Calculated properties

With r2SCAN+rVV10, we obtain for SrPbTe2 (space group No. 166) a magnetic moment of 0.00 μB per formula unit.

With r2SCAN, we obtain for LaOs2RhB2 (space group No. 65) a net magnetic moment of 0.00 μB per formula unit.

With r2SCAN+rVV10, we obtain for TlSnSbO6 (space group P-421m) a magnetic moment per formula unit of 0.00 μB.

With PBE+U, we obtain for NaAg2FeO3 (space group No. 136) a total spin moment of 0.00 μB per formula unit.

With r2SCAN+rVV10, we obtain for strontium zinc oxide (space group No. 62) a magnetic moment per formula unit of 0.00 μB.

With OFR2, we obtain for MnFe2Pt (space group I4/mmm) (remark: not the ground state) a magnetic moment per formula unit of 8.96 μB.

Calculations on SrAg2BiSb (space group No. 129) with r2SCAN+rVV10 yield a magnetic moment of 0.00 μB per formula unit.

With HSE06, we obtain for Fe2CoPt2Ni (space group No. 99) (remark: doubtful: the cell isn't fully relaxed; another spin order may be lower) a magnetic moment of 10.34 μB/formula unit.

With PBE+U, we obtain for Rb4MnCu3F12 (space group No. 38) (remark: another spin order may be lower) a net magnetic moment of 3.62 μB per formula unit.

With r2SCAN, we obtain for PaPt2Al (space group No. 194) a total magnetic moment per formula unit of 0.00 μB.

With optB86b-vdW, we obtain for ScSe3 (space group No. 63) a net magnetic moment of 0.00 μB/formula unit.

Calculations on PbTe2 (space group No. 205) with r2SCAN+rVV10 yield a magnetic moment of 0.00 μB/formula unit.

With r2SCAN, we obtain for Sr3YbS4 (space group No. 221) a net magnetic moment of 0.00 μB per formula unit.

Calculations on CoFeO2(OH)2 (space group C2/m) with r2SCAN+rVV10 yield a net moment per formula unit of 0.00 μB.

Calculations on CsAgBr3 (space group No. 36) with r2SCAN yield a magnetic moment of 0.00 μB per formula unit.

With r2SCAN+U+rVV10, we obtain for Li2VCl4 (space group No. 74) a net magnetic moment of 0.00 μB per formula unit.

Calculations on RhP2O6 (space group No. 15) with r2SCAN yield a net moment of 0.00 μB/formula unit.

With r2SCAN+rVV10, we obtain for 2H beta-gallium selenide a net moment of 0.00 μB/formula unit.

With r2SCAN, we obtain for Li5Ta6Se12 (space group Cm) (remark: the magnetic order is undecided) a magnetic moment of 1.00 μB per formula unit.

With r2SCAN-L, we obtain for CoNi5In2 (space group I4/mmm) (remark: another spin order may be lower) a total spin moment of 2.74 μB/formula unit.

Calculations on chromium(II) sulfide (space group No. 131) with PBE yield a magnetic moment of 0.00 μB/formula unit.

With r2SCAN, we obtain for Os2N (space group No. 194) a magnetic moment of 0.00 μB per formula unit.

With PBE+U, we obtain for KNiGaF6 (space group No. 74) a total magnetic moment per formula unit of 0.00 μB.

Calculations on Y2Mn3CoSi4 (space group No. 115) with PBEsol (remark: another spin order may be lower) yield a total spin moment of 5.03 μB per formula unit.

Calculations on CsTaN2 (space group No. 122) with r2SCAN yield a magnetic moment of 0.00 μB/formula unit.

Calculations on Cu4MnNiGe2S8 (space group Amm2) with optPBE-vdW (remark: another spin order may be lower) yield a magnetic moment of 5.58 μB per formula unit.

With PBEsol, we obtain for TlInF6 (space group No. 148) a magnetic moment of 0.00 μB/formula unit.

With r2SCAN+rVV10, we obtain for Rb2CuTaTe2Se2 (space group No. 43) a total magnetic moment of 0.00 μB per formula unit.

With r2SCAN+rVV10, we obtain for NaYbP2S6 (space group No. 2) a net moment of 0.99 μB/formula unit.

With HSE06, we obtain for tin sesquioxide (space group No. 14) a magnetic moment of 0.00 μB per formula unit.

With r2SCAN, we obtain for Ra2ScGaO5 (space group Cmcm) a net moment per formula unit of 0.00 μB.

With r2SCAN+rVV10, we obtain for vacancy-ordered double perovskite cesium hafnium bromide (space group No. 225) a net moment of 0.00 μB/formula unit.